First-principles data

Nd₂NCl (space group P6₃/mmc) | phonons alone in r2SCAN, at 300 K | electronic mean free path ℓ at T = 300 K: 12.6 nm
Y2Cu2In (space group P4/mbm) | phonons alone in r2SCAN, at 300 K | electronic mean free path ℓ at T = 300 K: 3.49 nm | ρph(300 K) from r2SCAN with any SOC correction: 43.04 μΩ·cm
Sc2BiO (space group P4/nmm) | phonons alone in PBEsol, at 300 K | electronic mean free path ℓ at T = 300 K: 5.1 nm
ScTi2N3 (space group C2/m) | phonons alone in PBEsol, at 300 K | electronic mean free path ℓ at T = 300 K: 5.4 nm